Crystal, Symmetry, Theory, Remark, Formation energy [eV atom⁻¹]
monoclinic AgSrBa₄, P2₁/m, DFT-r2SCAN, -, -0.07
orthorhombic Ru₆Zr₂HfSc₃, Immm, PET-OMat-S (machine-learned potential), -, -0.66
cubic AlNiZnHf, F4̄3m, TPSS, -, -0.42
trigonal Re₂SSeTe₂, P3m1, r2SCAN+SOC, doubtful: it includes the strain energy of another functional's geometry, 0.04
orthorhombic AlCd₂NaTe₄, Pmn2₁, r2SCAN+rVV10, -, -0.64
monoclinic Ni₂ScB₂, C2/c, DFT-r2SCAN, -, -0.58
cubic CoMn₃, Pm3̄m, DFT-r2SCAN, doubtful, 0.45
triclinic Ga₇Te₈Cl₅, P1, r2SCAN+rVV10, -, -0.67
K4I3Cl, Pm-3m, DFT-r2SCAN, -, -1.89
Cs2Ca2PAs, P4mm, DFT-r2SCAN, -, -1.02
Sm2MgIrO6, P21/c, DFT-r2SCAN, -, -2.77
PbGe3, P-4m2, DFT-r2SCAN, -, 0.17
rhombohedral ordered Cd₀.₂Zn₀.₈Te, R3m, DFT-HSE06, -, -0.60
WPt3, Pmmn, PET-OMAD-S (machine-learned potential), -, -0.30
monoclinic UCrKO₆, P2₁/c, r2SCAN+U, -, -2.60
monoclinic Ca₃Sr₅N₄Se, Cm, PBEsol+D3(BJ), doubtful: it includes the strain energy of another functional's geometry, -0.95